Computed values

Task: estimate the r2SCAN+D4 result for Ti3O5(OH)2 (space group C2/m).
Answer: unit cell volume (Z = 4) 550.1 Å³

Task: estimate the EAM (force field) result for tetragonal Co6TaW (space group P4/mmm).
Answer: unit cell volume 98.36 Å³, number of atoms in the cell 8 and volume per atom 12.29 Å³